According to PBEsol, Al2STeSe (Cc, monoclinic) has an E_form of -0.7 eV per atom.
At the PET-MAD-S 1.6 (machine-learned potential) level, Ru3PtAl4 (R-3m) shows an elastic stiffness coefficient c44 of 116.3 GPa, a Poisson's ratio (Hill) of 0.255, a longitudinal sound velocity vl (polycrystalline) of 6.198 km s⁻¹, a transverse elastic wave velocity in the polycrystal of 3.556 km s⁻¹ and a ΘD (elastic) of 495.1 K.